Computed values

| Crystal | Space group | Method | Long-time d-shell moment in the paramagnet (maximum over sites) [μB] | Largest instantaneous d-shell moment m_inst [μB] | Quasi-particle mass in units of the bare band mass |
|---|---|---|---|---|---|
| Ti2AlC MAX phase | P63/mmc, hexagonal | PBEsol+DMFT | 0.057 | 1.558 | 1.133 |